First-principles data

Ba2CaO6Se [Fm-3m, no. 225] | an independent-particle absorption spectrum (r²SCAN, shifted to G0W0's gap) | Δn at 285 nm 0.000 | n(285 nm) 2.00 | calculated optical absorption edge minus bandgap 0.68 eV
BBa3O3P [P6_3/mmc, no. 194] | an independent-particle absorption spectrum (r²SCAN, shifted to G0W0's gap) | Δn at 285 nm 0.347 | n(285 nm) 2.41 | calculated optical absorption edge minus bandgap 0.27 eV